r²SCAN run on orthorhombic ordered Ba0.5Ca0.5Cu2O3 (Pmm2, orthorhombic) finished: density of states within about 0.4 eV of the Fermi energy = 0.291 states/eV per atom
GGA-PBEsol run on monoclinic ordered Hf0.75Zr0.25NiGe (Pm, monoclinic) finished: density of states within about 0.4 eV of the Fermi energy = 0.417 states/eV per atom, mixing enthalpy with respect to Pnma HfNiGe and Pnma ZrNiGe = 0.184 meV/atom
r²SCAN run on monoclinic Ca2PdZn2 (C2/m, monoclinic) finished: density of states within about 0.4 eV of the Fermi energy = 0.485 states/eV per atom
GGA-PBEsol run on monoclinic Y6CAs2S3 (C2/m, monoclinic), fixed Y6CP2S3 cell finished: density of states within about 0.4 eV of the Fermi energy = 0.247 states/eV per atom